Simulation summary

## tetragonal AgGaS$_{2}$(110)/SiO$_{2}$(101) [P4$_{1}$2$_{1}$2] stack
r2SCAN+rVV10 with HSE06 band edges results
valence offset (film less substrate): 3.06 eV
conduction offset (film less substrate): -2.23 eV